Calculated properties

Calculations on Ni$_3$RhGe$_4$ (space group Pm) with DFT (r2SCAN) yield an EFG tensor eigenvalue V$_{zz}$ for Rh of -3.15 ×10²¹ V/m² and a Rh quadrupolar asymmetry parameter η$_Q$ of 0.98.
Calculations on a neutral interstitial O atom (O$_{i}$) in MgRh$_2$Al (space group Fm-3m) (32-atom cell, from the pure elements) with DFT-LDA (remark: doubtful: it includes the strain energy of another functional's geometry) yield a formation energy E$_f$ of -0.95 eV.